r2SCAN+rVV10 predicts that Ba$_7$B$_4$S$_{13}$ [C2/c, monoclinic] has a unit cell volume (96 atoms) of 2461 Å³. optPBE-vdW gives SnGe$_2$C [Pmm2, orthorhombic] a unit cell volume of 80.52 Å³ and a number of formula units Z of 1. WC gives ZnLaGe [P6$_3$/mmc, hexagonal] a unit cell volume of 134.5 Å³ and a number of formula units Z of 2. HSE gives Zn$_{16}$AsS$_{15}$ [I-43m, cubic] a unit cell volume of 1289 Å³, a number of formula units Z of 2 and a volume per atom of 20.14 Å³. GGA-PBEsol gives Zn$_5$Ti [P2/m, monoclinic] a unit cell volume (6 atoms) of 85.20 Å³. r²SCAN predicts that GaCo$_4$Mn$_2$Ge [R-3m, rhombohedral] has a unit cell volume (hexagonal axes) of 274.8 Å³ and a number of formula units Z of 3. GGA-PBEsol predicts that Au$_2$YMg [P4/mmm, tetragonal] has a unit cell volume of 79.67 Å³ and a number of formula units Z of 1. GGA-PBEsol predicts that HgCu$_2$SiSTe$_2$Se [Cm, monoclinic] has a unit cell volume (16 atoms) of 380.0 Å³ and a volume per atom of 23.75 Å³. GGA-PBE gives rubidium auride [I4$_1$md, tetragonal] a unit cell volume (Z = 4) of 352.5 Å³. r2SCAN+rVV10 predicts that BiNaSe$_2$ [R-3m, rhombohedral] has a unit cell volume (hexagonal axes) of 316.7 Å³ and a number of formula units Z of 3. GGA-PBEsol gives AlGaLi$_2$O$_4$ [C2/m, monoclinic] a unit cell volume of 135.2 Å³ and a number of atoms in the cell of 16. GGA-PBEsol predicts that BaAg2Ga3 [P6/mmm] has a unit cell volume of 124.6 Å³, a number of atoms in the cell of 6 and a volume per atom of 20.77 Å³.